With DFT (r2SCAN), we obtain for AuAg [P-6m2] a unit cell volume of 34.93 Å³, a number of atoms in the cell of 2 and a volume per atom of 17.47 Å³.
With r²SCAN+D4, we obtain for (C2H4O2)2(Cl2) [P-1] a volume of the conventional unit cell (Z = 1) of 204.5 Å³.
With DFT (r2SCAN), we obtain for the barium calcium silicide Ba3CaSi2 [Ibam] a unit cell volume of 899.3 Å³ and a number of formula units Z of 4.
Calculations on the Y-Zr-Zn compound YZrZn2 [Amm2] with PET-MAD-S 1.6 (machine-learned potential) yield a unit-cell volume (Z = 2) of 166.5 Å³.
With vdW-DF3-opt2, we obtain for the silver gold telluride Ag3AuTe2 [R32] a unit cell volume (hexagonal axes) of 514.3 Å³ and a number of formula units Z of 3.
Calculations on Pb2Te2Se [Cmcm] with SevenNet-l3i5 (machine-learned potential) yield a unit cell volume (Z = 4) of 653.5 Å³.
Calculations on the indium vanadium selenide InV4Se8 [R-3m] with DFT (r2SCAN) yield a conventional cell volume (hexagonal axes, Z = 3) of 892.3 Å³.
With DFT (PBEsol), we obtain for MgZn3S3Se [Cm] a unit cell volume of 333.3 Å³ and a number of formula units Z of 2.
With r²SCAN+D3(BJ), we obtain for GaGeSe [C2/m] a volume of the conventional unit cell of 288.8 Å³ and a number of formula units Z of 4.
Calculations on Al4PAs3 [Amm2] with DFT (LDA) yield a conventional cell volume (16 atoms) of 347.5 Å³.
Calculations on the Sc-Ru-Al compound Sc6Ru5Al [Immm] with DFT (r2SCAN) yield a unit cell volume (Z = 2) of 401.0 Å³ and a volume per atom of 16.71 Å³.
Calculations on HfZrSeS5 [Pm] with r²SCAN+D4 yield a conventional cell volume (8 atoms) of 172.2 Å³.